According to r2SCAN+rVV10, amorphous Ta70Y17Ti8Si5 oxide (remark: a learned potential made the glass) has a density of 6.910 g/cm³, a Young's modulus of 95.316 GPa, a mean coordination of the cations of 5.740, a mean bond length of 2.020 Å and a formation energy of -3.178 eV/atom.
According to r2SCAN, orthorhombic CeRhSi (space group Pnma) has an energy of formation of -1.01 eV per atom.